Computed values

Formula	Space group	Method	Remark	Cell volume V (Z = 2) [Å³]
Al4NAs3	Amm2	GFN1-xTB (tight binding)	doubtful: it relaxed to a cell whose proportions differ from the given one's by over 8%	292.1